DFT results

Ta3Si [No. 62] was studied in DFT (r2SCAN), where its Ta 5d partial density of states at the Fermi level per eV per Ta atom equals 0.44 and its Si 3p partial density of states at the Fermi level per eV per Si atom equals 0.052.